Computed values

| Crystal | Symmetry | Method | Result |
|---|---|---|---|
| orthorhombic NH4ScF4 | Pnma | r2SCAN+rVV10 shifted to the HSE06 gap | E_onset (direct absorption, α = 1/μm) 9.29 eV; calculated absorption onset energy minus bandgap 0.49 eV; E_onset (direct absorption, α = 10/μm) 9.40 eV; α_dir(589 nm) 0.00 per μm; maximum theoretical PV efficiency for a 0.5-micrometer-thick absorber (direct absorption only) 0.0 % |
| monoclinic C14H12CuN6NiO2 | C2/c | r2SCAN+rVV10 shifted to the HSE06 gap | E_onset (direct absorption, α = 1/μm) 4.73 eV; calculated absorption onset energy minus bandgap 0.89 eV; α_dir(589 nm) 0.00 per μm; maximum theoretical PV efficiency for a 0.5-micrometer-thick absorber (direct absorption only) 0.0 % |
| orthorhombic Lu3B5O12 | Pmna | r2SCAN shifted to the HSE06 gap | E_onset (direct absorption, α = 1/μm) 7.61 eV; calculated absorption onset energy minus bandgap 0.45 eV; E_onset (direct absorption, α = 10/μm) 8.13 eV; α_dir(589 nm) 0.00 per μm; maximum theoretical PV efficiency for a 0.5-micrometer-thick absorber (direct absorption only) 0.0 % |
| C10H10Cl2N2 | P-1 | r2SCAN+rVV10 shifted to the HSE06 gap | E_onset (direct absorption, α = 1/μm) 4.58 eV; calculated absorption onset energy minus bandgap 0.05 eV; E_onset (direct absorption, α = 10/μm) 4.61 eV; α_dir(589 nm) 0.00 per μm; maximum theoretical PV efficiency for a 0.5-micrometer-thick absorber (direct absorption only) 0.0 % |